DFT results

AM05 predicts that bcc tantalum has a volume of the unit cell (2 atoms) of 35.20 Å³.

r²SCAN predicts that ThMn2Cu2 (I4/mmm) has a volume of the unit cell of 179.7 Å³, a number of formula units Z of 2 and a volume per atom of 17.97 Å³.

r²SCAN gives AlHf6Mo (I4/mmm, no. 139) a volume of the unit cell of 325.9 Å³, a number of formula units Z of 2 and a volume per atom of 20.37 Å³.

r2SCAN+U predicts that Mn2O9Sr3Ti (P-3m1, no. 164) has a volume of the unit cell of 168.9 Å³ and a number of formula units Z of 1.

PET-MAD-S 1.6 (machine-learned potential) predicts that B2LaRh3 (P6/mmm, no. 191) has a volume of the unit cell (Z = 1) of 81.78 Å³ and a volume per atom of 13.63 Å³.

SevenNet-0 (machine-learned potential) gives Mg5O8Zn3 (R3m, no. 160) a volume of the unit cell (hexagonal axes) of 475.4 Å³ and a number of formula units Z of 3.

HSE06+D3 predicts that beta-gallium(II) sulfide has a volume of the unit cell (8 atoms) of 167.0 Å³.

r2SCAN+D3(BJ)-ATM predicts that AgAl3Sc4 (I4/mmm, no. 139) has a volume of the unit cell of 309.6 Å³ and a number of atoms in the cell of 16.

Stillinger-Weber (force field) gives STe4Zn5 (I-4m2, no. 119) a volume of the unit cell of 531.2 Å³ and a number of atoms in the cell of 20.

PBEsol predicts that antifluorite lithium selenide (Fm-3m, no. 225) has a volume of the unit cell (12 atoms) of 210.3 Å³ and a volume per atom of 17.53 Å³.

LDA gives alumina (R3m, no. 160) a volume of the unit cell (hexagonal axes, Z = 3) of 133.4 Å³.

PET-MAD-S 1.6 (machine-learned potential) gives AcKSe2 (R-3m, no. 166) a volume of the unit cell (hexagonal axes, Z = 3) of 407.6 Å³ and a volume per atom of 33.97 Å³.